Calculated properties

AgCuHgGeS4 in I-4, electrons by HSE06 + SOC => peak τ-scaled power factor σS²/τ at room temperature 1.5 ×10¹⁰ W/(m K² s), peak τ-scaled power factor σS²/τ at 600 K 4.1 ×10¹⁰ W/(m K² s), peak τ-scaled power factor σS²/τ at 900 K 9.4 ×10¹⁰ W/(m K² s)
CuAs in P63/mmc by r2SCAN => magnitude of the As quadrupole coupling constant 45.3 MHz, position of the highest-frequency peak in the arsenic NQR spectrum 22.7 MHz